Computed values

We ran BEEF-vdW on Ta₂CrMn (P4/mmm) and found that its volume of the conventional unit cell (Z = 1) is 58.62 Å³ and its volume per atom is 14.66 Å³.
When LiBaP (P63/mmc) is calculated with hybrid DFT (HSE06), the volume of the conventional unit cell (6 atoms) is 152.4 Å³.
We ran DFT (r2SCAN) on InB₃P₂Sb₂ (Cmm2) and found that its volume of the conventional unit cell (16 atoms) is 303.7 Å³.
We ran DFT-LDA on lanthanum yttriate (P3m1) and found that its volume of the conventional unit cell (Z = 1) is 71.74 Å³ and its volume per atom is 14.35 Å³.
When Ti2MoNi (P4/mmm) is calculated with DFT (r2SCAN), the volume of the conventional unit cell (4 atoms) is 58.29 Å³.
We ran SevenNet-l3i5 (machine-learned potential) on Cu4Fe3Ni (P-4m2) and found that its volume of the conventional unit cell (Z = 1) is 92.88 Å³.
When YScCS (P6₃mc) is calculated with hybrid DFT (HSE06), the volume of the conventional unit cell (8 atoms) is 137.1 Å³.
We ran DFT (r2SCAN) on Cu3BSe3 (R3c) and found that its volume of the conventional unit cell (hexagonal axes, Z = 6) is 800.9 Å³.